First-principles data

OsCuTlCl6 [C2] was studied in r²SCAN+rVV10, where its electric field gradient V_zz at Tl equals -7.85 ×10²¹ V/m², its η_Q(Tl) equals 0.14, its electric field gradient V_zz at Cu equals -8.52 ×10²¹ V/m², its η_Q(Cu) equals 0.04, its magnitude of the Cu quadrupole coupling constant equals 45.3 MHz and its position of the highest-frequency peak in the copper NQR spectrum equals 22.7 MHz. Within r²SCAN+U+rVV10, V2ICl5 [P1] is found to have an electric field gradient V_zz at I of -31.1 ×10²¹ V/m², a η_Q(I) of 0.69, a magnitude of the I quadrupole coupling constant of 517 MHz and a position of the highest-frequency peak in the iodine NQR spectrum of 144 MHz. Zr6NiN3 [P2_1/m] was studied in r²SCAN, where its electric field gradient V_zz at Ni equals 5.54 ×10²¹ V/m², its η_Q(Ni) equals 0.28, its magnitude of the Ni quadrupole coupling constant equals 21.7 MHz and its position of the highest-frequency peak in the nickel NQR spectrum equals 11.0 MHz. InMnRh2 [P4/mmm] was studied in r²SCAN, where its electric field gradient V_zz at Rh equals -0.52 ×10²¹ V/m², its η_Q(Rh) equals 0.00, its electric field gradient V_zz at Mn equals 0.96 ×10²¹ V/m², its η_Q(Mn) equals 0.00, its magnitude of the Mn quadrupole coupling constant equals 7.63 MHz and its position of the highest-frequency peak in the manganese NQR spectrum equals 2.29 MHz. Within r²SCAN, Ac3MnRe2N8 [P-3m1] is found to have an electric field gradient V_zz at Mn of -1.62 ×10²¹ V/m², a η_Q(Mn) of 0.00, a magnitude of the Mn quadrupole coupling constant of 12.9 MHz, a position of the highest-frequency peak in the manganese NQR spectrum of 3.87 MHz, an electric field gradient V_zz at Re of -20.1 ×10²¹ V/m² and a η_Q(Re) of 0.00. Ga4Rh5Nb [P4/mmm] was studied in r²SCAN, where its electric field gradient V_zz at Nb equals 0.92 ×10²¹ V/m², its η_Q(Nb) equals 0.00, its magnitude of the Nb quadrupole coupling constant equals 7.09 MHz and its position of the highest-frequency peak in the niobium NQR spectrum equals 1.18 MHz. Ti5N2 [C2/c] was studied in r²SCAN, where its electric field gradient V_zz at N equals 0.68 ×10²¹ V/m², its η_Q(N) equals 0.42, its magnitude of the N quadrupole coupling constant equals 0.334 MHz and its position of the highest-frequency peak in the nitrogen NQR spectrum equals 0.286 MHz. Zn3Au2Ba [C2/m] was studied in r²SCAN, where its electric field gradient V_zz at Ba equals -7.47 ×10²¹ V/m², its η_Q(Ba) equals 0.53, its magnitude of the Ba quadrupole coupling constant equals 42.6 MHz and its position of the highest-frequency peak in the barium NQR spectrum equals 22.3 MHz. NbTaC [Pnma] was studied in r²SCAN, where its electric field gradient V_zz at Ta equals -18.6 ×10²¹ V/m², its η_Q(Ta) equals 0.55, its magnitude of the Ta quadrupole coupling constant equals 1427 MHz, its position of the highest-frequency peak in the tantalum NQR spectrum equals 296 MHz, its electric field gradient V_zz at Nb equals -3.46 ×10²¹ V/m² and its η_Q(Nb) equals 0.01. Within r²SCAN, Sc6C3As [P21/m] is found to have an electric field gradient V_zz at As of -5.98 ×10²¹ V/m², a η_Q(As) of 0.51, a magnitude of the As quadrupole coupling constant of 45.0 MHz and a position of the highest-frequency peak in the arsenic NQR spectrum of 23.4 MHz. Ga3V2Hf4C3 [C2/c] was studied in r²SCAN, where its electric field gradient V_zz at V equals 2.19 ×10²¹ V/m², its η_Q(V) equals 0.54, its magnitude of the V quadrupole coupling constant equals 2.75 MHz and its position of the highest-frequency peak in the vanadium NQR spectrum equals 0.571 MHz. NbHfCN [R3m] was studied in r²SCAN, where its electric field gradient V_zz at Hf equals 3.76 ×10²¹ V/m², its η_Q(Hf) equals 0.00, its magnitude of the Hf quadrupole coupling constant equals 306 MHz, its position of the highest-frequency peak in the hafnium NQR spectrum equals 65.6 MHz, its electric field gradient V_zz at Nb equals -1.53 ×10²¹ V/m² and its η_Q(Nb) equals 0.00.